Simulation summary

gallium(I) chloride (space group C2/m)
functional: HSE06+D3
volume of the unit cell (8 atoms): 229.6 Å³
volume per atom: 28.70 Å³

Ni3Ti-type TiPd3
functional: BEEF-vdW
cell volume V: 246.7 Å³
number of formula units Z: 4
volume per atom: 15.42 Å³

PbCdSSe (space group P63mc)
functional: r2SCAN
unit cell volume: 256.9 Å³
number of atoms in the cell: 8

Mg4Al (space group Immm)
functional: EAM (force field)
volume of the unit cell (Z = 2): 215.3 Å³